amorphous La81Si19 oxide
functional: r2SCAN+rVV10
remark: a learned potential made the glass
vibrational entropy at 300 K: 2.92 k_B per atom
zero-point energy: 59.6 meV/atom

GdFeO3-type lanthanum titanium trioxide (LaTiO3)
functional: PBEsol+DMFT
electronic heat capacity coefficient γ: 12.870 mJ/(mol K²)

orthorhombic CoMo5Ti2 (Pmmm)
functional: PBEsol+DMFT
electronic heat capacity coefficient γ: 18.872 mJ/(mol K²)

tetragonal Nb3Ta2HfC6 (P4/mmm)
functional: PBEsol+DMFT
electronic heat capacity coefficient γ: 9.49 mJ/(mol K²)

amorphous Zr71Ta19Cu10
functional: r2SCAN meta-GGA
remark: a learned potential made the glass; some cells are partly ordered
states at Fermi level: 1.1 per eV per atom
bare Sommerfeld coefficient: 3.0 ×10⁻⁴ k_B/K per atom

Na2U2SiO8F2 (I41/amd)
functional: r2SCAN meta-GGA
isochoric heat capacity (50 K): 70 J/(mol K)
isochoric heat capacity (100 K): 156 J/(mol K)
isochoric heat capacity (200 K): 246 J/(mol K)
isochoric heat capacity (298 K): 290 J/(mol K)
isochoric heat capacity (600 K): 344 J/(mol K)
isochoric heat capacity (1000 K): 362 J/(mol K)

monoclinic BiY4Sb2Se (P2/m)
functional: r2SCAN+rVV10
energy above hull: 13 meV/atom
cohesive energy: 5.02 eV/atom
states at Fermi level: 0.24 per eV per atom
unenhanced Sommerfeld coefficient: 4.56 mJ/(mol K²)
density: 6.45 g/cm³
formation energy with spin-orbit coupling: -1.494 eV/atom

tetragonal Al2RuZr (P4/mmm)
functional: r2SCAN meta-GGA
energy above hull: 100 meV/atom
cohesive energy: 5.42 eV/atom
states at Fermi level: 0.68 per eV per atom
unenhanced Sommerfeld coefficient: 6.44 mJ/(mol K²)
density: 6.31 g/cm³